First-principles data

1. AlCoMoTi (space group Pmmm): PET-OMat-S (machine-learned potential) cell volume V (Z = 1) 56.22 Å³, volume per atom 14.05 Å³
2. AlGa7Pt4 (space group P-43m): MACE-MPA-0 (machine-learned potential) volume of the unit cell 215.8 Å³, number of formula units Z 1, volume per atom 17.98 Å³
3. Pr2MgNi2 (space group P4/mbm): DFT (r2SCAN) volume of the unit cell 221.7 Å³, number of atoms in the cell 10
4. As2BIn4P3 (space group R3m): DFT-PBE volume of the unit cell (hexagonal axes, Z = 3) 749.5 Å³, volume per atom 24.98 Å³
5. CaCdI4 (space group C2/m): PBEsol+D3 unit cell volume 416.7 Å³, number of formula units Z 2
6. KO6OsSrTi (space group P4mm): r2SCAN+U cell volume V 119.8 Å³, number of formula units Z 1
7. Ga2Mg2N4Sr (space group Cm): DFT (r2SCAN) cell volume V (Z = 2) 230.9 Å³
8. ilmenite MgO3Ti: DFT (r2SCAN) cell volume V (hexagonal axes) 307.0 Å³, number of atoms in the cell 30
9. Al2Co3W (space group P4/mmm): EAM (force field) (remark: doubtful: it relaxed to a cell whose proportions differ from the given one's by over 8%) unit cell volume (Z = 1) 83.54 Å³, volume per atom 13.92 Å³
10. CoCu (space group Pmmn): DFT-PBEsol volume of the unit cell 43.36 Å³, number of formula units Z 2
11. Mo2Nb3TaW2 (space group I4mm): DFT (r2SCAN) unit cell volume 267.6 Å³, number of formula units Z 2
12. C (space group R-3m): GFN1-xTB (tight binding) cell volume V (hexagonal axes) 103.3 Å³, number of atoms in the cell 12
13. Ga2Pd2Sr3 (space group Pbcm): DFT (r2SCAN) volume of the unit cell (Z = 4) 719.0 Å³, volume per atom 25.68 Å³
14. N5Ta4Ti (space group P-6m2): HISS unit cell volume 103.8 Å³, number of atoms in the cell 10
15. HgAlSBr (space group P3m1): DFT (LDA) unit cell volume (4 atoms) 99.75 Å³
16. ScNiPtCu (space group Pmmm): DFT (r2SCAN) unit-cell volume (Z = 1) 55.80 Å³